Cd3 S2 Te1 in Fdd2, no. 43, Sᵢ by r2SCAN+rVV10 with HSE06 band edges => zero phonon line (electron capture at charge +1) 1.47 eV, relaxation energy (electron capture at charge +1) 0.27 eV, mean phonon energy (electron capture at charge +1) 29 meV, classical barrier to nonradiative capture (electron capture at charge +1) 1.32 eV, emission peak if radiative (electron capture at charge +1) 1.20 eV, emission width at 300 K (electron capture at charge +1) 0.29 eV
Co1 Y1 Zn4 in F4̄3m, no. 216, pressurized to 7.5 GPa by rSCAN => hole mass (harmonic mean over directions) 0.211 m_e